First-principles data

TbZn(100)/Ca4P2O(001) interface by r²SCAN+rVV10 with HSE06 band edges (remark: this method failed a lab check: a barrier's change between two metals on one substrate; 4f levels left out) → n-type SBH 0.76 eV, p-type SBH 1.28 eV